monoclinic HfO2, Sr substituting for Hf neighboring F at an interstitial site (Sr_{Hf}–F_{i}) by HSE (remark: Sr_Hf–F_i(-1) can rearrange into a lower defect; the host may rearrange around Sr_Hf–F_i(-1); Sr_Hf–F_i can rearrange into a lower defect; the host may rearrange around Sr_Hf(0); F_i can rearrange into a lower defect) → E_bind (energy cost of separating the pair) for Sr_{Hf}× + F_{i}′ ⇌ (Sr_{Hf}–F_{i})′ 2.42 eV
alpha-quartz SiO2, Al substituting for Si neighboring Na at an interstitial site (Al_{Si}–Na_{i}) by PBE0 → E_bind (energy cost of separating the pair) for Al_{Si}× + Na_{i}• ⇌ (Al_{Si}–Na_{i})• 0.35 eV, E_bind (energy cost of separating the pair) for Al_{Si}′ + Na_{i}• ⇌ (Al_{Si}–Na_{i})× 1.22 eV
alpha-Al2O3, H at an interstitial site neighboring H at an interstitial site (H_{i}–H_{i}) by HSE → E_bind (energy cost of separating the pair) for H_{i}• + H_{i}• ⇌ (H_{i}–H_{i})•• 0.32 eV, E_bind (energy cost of separating the pair) for H_{i}′ + H_{i}• ⇌ (H_{i}–H_{i})× 3.05 eV, E_bind (energy cost of separating the pair) for H_{i}′ + H_{i}′ ⇌ (H_{i}–H_{i})′′ -0.25 eV
InGaZnO4 (P2/m), Sn substituting for Ga neighboring a vacancy on the Ga sublattice (Sn_{Ga}–V_{Ga}), an ordered alloy by HSE (remark: the host may rearrange around v_Ga(0); v_Ga can rearrange into a lower defect) → E_bind (energy cost of separating the pair) for E_F = E_v + E_g/2 0.97 eV, E_bind (energy cost of separating the pair) for neutral pair from neutral constituents 1.84 eV
Si-I, substitutional Bi neighboring substitutional Te (Bi_{Si}–Te_{Si}) by r²SCAN → E_bind (energy cost of separating the pair) for Bi_{Si}• + Te_{Si}•• ⇌ (Bi_{Si}–Te_{Si})••• -0.79 eV, E_bind (energy cost of separating the pair) for Bi_{Si}• + Te_{Si}× ⇌ (Bi_{Si}–Te_{Si})• 0.48 eV